Computed values

Within DFT (PBE), AlZr₂Hf in #123 is found to have a ΔHf of -0.28 eV per atom. Within r2SCAN meta-GGA, KRbSiF₆ in #216 is found to have a static dielectric constant κ of 5.2. Within HSE06 hybrid DFT, ZrCaTeO₆ in #33 is found to have a calculated Eg (direct) of 4.92 eV. Within DFT-LDA, a neutral Pb-on-Si antisite in PbSiGe2 in R3m (28-atom cell) is found to have a density of electronic states g(E) within roughly 0.4 eV on either side of the Fermi level of 0.162 states/eV per atom. Within DFT (PBEsol), gold diantimonide in #225 is found to have a C11 of 96.55 GPa, a C12 of 78.02 GPa and a C44 of -6.19 GPa. Within r2SCAN+rVV10, Mn₂CaP₂ in #164 is found to have a saturation magnetic polarisation Js of 0.00 T. double perovskite OsMgSr₂O₆ was studied in r2SCAN meta-GGA, where its decomposition energy per O₂ released equals 4.58 eV per molecule and its mass of O₂ liberated in step 1 per unit mass of starting material equals 9.9 %. Within r2SCAN meta-GGA, Ni₂BaS₂ in #139 is found to have a volume of 18.1 Å3/atom.